crystal, space group, functional, result, measured
zinc-blende magnesium selenide, -, AFQMC on cohesion (with the RPA's size correction), cohesive energy by AFQMC 3.59 eV per atom; share of the cohesive energy that comes from correlation 28.5 %, MgSe (phase not stated): cohesive energy = 3.43 eV per atom (heats of formation)
PuP2S6, P42/m, r²SCAN+rVV10, nearest neighbours (P–S) 2.01 Å; nearest neighbours (Pu–S) 2.74 Å, -